First-principles data

monoclinic Pb2Te5 (C2/m) by r²SCAN -> formation energy -0.17 eV per atom
monoclinic K3LaTb2Se6 (C2/m) by r2SCAN+rVV10 (remark: 4f levels left out) -> energy above hull 5 meV/atom, density 4.88 g/cm³
monoclinic Ca6Se5S(131) surface (C2/m), outermost layer Ca6Se5S, subsurface Ca6Se5S, from the bulk band edges by r2SCAN+rVV10 -> surface electron affinity 2.48 eV
Ta2O5 glass, Cu substitutional on Ta (Cu_{Ta}) by HSE (remark: this method missed its lab check; a learned potential made the glass; only 3 of 6 sites gave a value) -> standard deviation over sites of the vertical level above valence band (charge 0 to -1) 0.16 eV, standard deviation over sites of the vertical level above valence band (charge -2 to -1) 0.06 eV
AgCuCdSiSe4 (I-4), P on Si's site by r2SCAN with HSE06 band edges -> unpaired electrons (charge +1) 0.00, unpaired electrons (charge 0) 1
orthorhombic CsCu2Br3 (Cmcm), electrons as charge carriers by r2SCAN + spin-orbit coupling -> Seebeck coefficient at 900 K (doping 1e+18 per cm³) -505 μV/K, Seebeck coefficient at 900 K (doping 1e+19 per cm³) -309 μV/K, Seebeck coefficient at 900 K (doping 1e+20 per cm³) -134 μV/K
monoclinic MnZrSe4 (P2/m) by r2SCAN+rVV10 -> largest spin moment within a sphere 3.28 μB
La3InO6 (Cmc21) by HSE -> calculated least direct gap 4.41 eV, calculated band gap with spin-orbit coupling 4.25 eV
orthorhombic MoNi2B4 (Immm) by r²SCAN -> plasma frequency 3.74 eV, rms Fermi velocity 3.27 ×10⁵ m/s, resistivity times mean free path 13.6 ×10⁻¹⁶ Ω m², lowest plasma frequency 3.29 eV, highest plasma frequency 4.19 eV, resistivity times mean free path along best axis 10.3 ×10⁻¹⁶ Ω m²
monoclinic MgCoAs2O7 (P2_1/c) by r2SCAN+U -> formation energy -1.79 eV per atom
rhombohedral Mg2MnSnO6 (R3) by r2SCAN+U -> other spins edge below the valence band top 0.11 eV, other spins edge above the conduction band bottom 0.90 eV
orthorhombic La2Ni2Si (Immm) by r²SCAN -> mean Bader basin volume (La) 22.4 Å³, mean Bader basin volume (Ni) 17.1 Å³, mean Bader basin volume (Si) 20.9 Å³
TaNb2Pb (P4/nmm) by r²SCAN -> density 11.27 g/cm³, cohesive energy 5.81 eV/atom, states at Fermi level 0.896 per eV per atom
Sr4PdIn3 (Pmm2) by r²SCAN -> electrons per atom (filled shells, Pd 4d) 9.6, band centre from the Fermi level (filled shells, Pd 4d) -2.76 eV, electrons per atom (filled shells, In 5s) 1.5, band centre from the Fermi level (filled shells, In 5s) -5.29 eV, electrons per atom (filled shells, In 5p) 2.8, band centre from the Fermi level (filled shells, In 5p) -1.38 eV
orthorhombic In2AsP (Imma) by LDA (remark: doubtful: it includes the strain energy of another functional's geometry) -> formation energy -0.05 eV per atom
tetragonal Ir2NiSn (P4/mmm) by optB88-vdW -> density of states within about 0.2 eV of the Fermi level 0.980 states/eV per atom, mean Fermi velocity 2.833 10⁵ m/s
Ni8PdAuSn2 (P-1), at 5 GPa by r²SCAN -> volume 12.6 Å³ per atom
WO3 (Pm-3m), Pt substituting for W, 25% Pt by WC -> net spin moment of the cell 2 μB, largest spin moment on one atom 0.512 μB
tetragonal PtCrSbO6 (P4_2nm) by r2SCAN+U -> mean on site force constant (Pt) 700 N/m, mean on site force constant (Cr) 362 N/m, mean on site force constant (Sb) 542 N/m, mean on site force constant (O) 277 N/m
orthorhombic BaMgF4 (Cmc2_1) by r²SCAN -> static dielectric constant 10.5 [experimental value: BaMgF4 (Cmc21): static permittivity 10 (film)]
tetragonal ZrTa2Fe3 (P4/mmm), +1.2% isotropic strain within the (001) plane by rev-vdW-DF2+SOC -> net magnetic moment 0.32 μB per atom
rhombohedral SrNi2Cu (R3m) by r²SCAN -> mean Bader charge (Sr) 1.34 e, mean Bader charge (Ni) -0.47 e, mean Bader charge (Cu) -0.41 e
orthorhombic La4N2S3 (Pnnm) by r²SCAN -> mean on site force constant (La) 157 N/m, mean on site force constant (N) 133 N/m, mean on site force constant (S) 87 N/m
Sc6Ru5Sb (Immm) by r²SCAN -> states at the Fermi level 0.33 per eV per atom
BaLa5Cr5TiO18 (P3) by r2SCAN+U -> formation energy -3.23 eV per atom
orthorhombic NaCaSi2 (Cmcm) by r²SCAN -> density 2.06 g/cm³, energy above competing phases 14 meV/atom, cohesive energy 3.45 eV/atom, states at Fermi level 0.22 per eV per atom
monoclinic Ca4Nb2O9 (P2_1/c), La substitutional on Ca (La_{Ca}), Wyck. 4e, frac. coords [0.29, 0.5, 0.77] by r2SCAN with HSE06 band edges (remark: further charges may be stable) -> unpaired electrons (charge +1) 0.00, unpaired electrons (charge 0) 1
hexagonal ZrMn6GaGe5 (P-6m2) by r²SCAN -> states at the Fermi level 0.23 per eV per atom
tetragonal Fe4Pt15Cu (P4/mmm) by r²SCAN -> mean Bader charge (Fe) 1.05 e, mean Bader charge (Pt) -0.31 e, mean Bader charge (Cu) 0.48 e
BaPdSiGe2 (I4mm) by PET-OMAD-S (machine-learned potential) (remark: without LO-TO splitting) -> highest zone-center phonon frequency 282 cm⁻¹
orthorhombic CaNi2Hg(100) surface (Pmma) by RPBE (remark: relaxed again to a volume 8% larger than its try's) -> adsorption energy of CO by RPBE -1.89 eV
monoclinic Li2CdSiSe3Te (Cm) by PET-OMat-S (machine-learned potential) -> lowest optical phonon at the zone centre (negative if imaginary) 47.60 cm⁻¹